Computed values

r2SCAN+rVV10 gives Rb2PtI4 (I4/mmm) an effective mass of electrons of 0.66 m_e. r2SCAN+rVV10 gives I-WCu2S4 an effective mass of electrons of 1.40 m_e.